Calculated properties

Formula, Space group, Functional, Remark, Result
Ca2Pd2Ag, Immm, PBEsol, -, volume of the conventional unit cell 212.2 Å³; number of atoms in the cell 10
A-site-ordered perovskite BaLaCo₂O₆, -, r2SCAN, -, unit cell volume 115.7 Å³; number of formula units Z 1
ScMnRu2, P4/mmm, r2SCAN, -, unit cell volume 59.12 Å³; number of formula units Z 1
hexagonal Cu₂InGaO₄, P6̄m2, SevenNet-l3i5+D3(BJ) (machine-learned potential), -, unit cell volume (16 atoms) 199.4 Å³
tetragonal UFe₂Si₂, I4/mmm, r2SCAN, doubtful, cell volume (10 atoms) 145.4 Å³; volume per atom 14.54 Å³
PbSb2O6-type CaSb2O6, P-31m, PBE+D3, -, conventional cell volume (9 atoms) 126.9 Å³; volume per atom 14.10 Å³
rhombohedral InGa₃P₂As₂, R3m, GFN1-xTB (tight binding), -, volume of the unit cell (hexagonal axes) 566.8 Å³; number of formula units Z 3
rhombohedral Ca₂PtRh₃, R3̄m, r2SCAN+SOC, -, cell volume (hexagonal axes) 320.5 Å³; number of atoms in the cell 18
tetragonal Sr₂PdAuN, P4/mmm, MS-B86bl, -, unit cell volume 115.0 Å³; number of atoms in the cell 5
tetragonal Ba₂TiTaO₆, P4/mmm, MACE-MPA-0 (machine-learned potential), -, unit cell volume (10 atoms) 137.5 Å³
monoclinic Ca₂Pd₂Ru₂Si₃Ge, C2, r2SCAN, -, unit cell volume (20 atoms) 343.9 Å³
orthorhombic HfMo₂O₈, -, PBEsol, -, unit cell volume 391.4 Å³; number of formula units Z 2; volume per atom 17.79 Å³
rhombohedral K₂NiVCl₆, R3̄, r2SCAN+U, -, unit cell volume (hexagonal axes) 700.8 Å³; number of atoms in the cell 30; volume per atom 23.36 Å³
tetragonal Ba₃Y₂O₆, I4/mmm, PBEsol, -, unit-cell volume 400.3 Å³; number of atoms in the cell 22
trigonal NiCu₂, P3̄m1, r2SCAN+rVV10, -, cell volume V (3 atoms) 32.73 Å³
orthorhombic TaMo, Cmmm, r2SCAN, -, unit cell volume (4 atoms) 66.76 Å³
monoclinic NaMnGe₂O₆, C2/c, r2SCAN+U, -, unit cell volume (Z = 4) 464.8 Å³; volume per atom 11.62 Å³
orthorhombic MoSi₂, Fmmm, PET-OMAD-S (machine-learned potential), -, cell volume 159.3 Å³; number of atoms in the cell 12
Y2ZnIn, I4/mmm, HSE06, -, cell volume V 199.3 Å³; number of formula units Z 2
monoclinic Na₂PaNpTe₄, P2/m, r2SCAN+rVV10, -, unit-cell volume 256.1 Å³; number of atoms in the cell 8
orthorhombic Zr₄Ta₂NiGe₂, Amm2, PET-OMat-S (machine-learned potential), -, conventional cell volume 334.6 Å³; number of formula units Z 2; volume per atom 18.59 Å³
monoclinic PtAgCu₄, Pm, EAM (force field), -, cell volume V (6 atoms) 78.46 Å³; volume per atom 13.08 Å³
monoclinic ZrTi₃Si₄, Cm, r2SCAN, -, cell volume V (16 atoms) 248.9 Å³
trigonal MnSiTeO₆, P312, r2SCAN+U, -, unit cell volume (9 atoms) 97.29 Å³
trigonal BiSb₂S₃, P3̄m1, r2SCAN+rVV10, -, volume of the conventional unit cell (12 atoms) 317.3 Å³
monoclinic K₂Cd₂STeSe, Cm, PBEsol, -, unit cell volume (14 atoms) 432.6 Å³
tetragonal Ta₄FePt, P4/mcc, PBEsol, -, unit cell volume 195.0 Å³; number of atoms in the cell 12; volume per atom 16.25 Å³
trigonal CrNiSTe, P3m1, PBEsol, -, cell volume V (Z = 1) 64.09 Å³
CuPt-ordered Ga₂PAs, -, PBEsol, -, unit-cell volume (hexagonal axes) 256.1 Å³; number of formula units Z 3
Co8N, Fm-3m, r2SCAN, -, conventional cell volume (Z = 4) 368.6 Å³
hexagonal KCo₂Zn₆In₃, P6/mmm, PBE, -, conventional cell volume 257.9 Å³; number of formula units Z 1
LiBTe2, I-42d, r2SCAN+rVV10, -, volume of the conventional unit cell (Z = 4) 370.9 Å³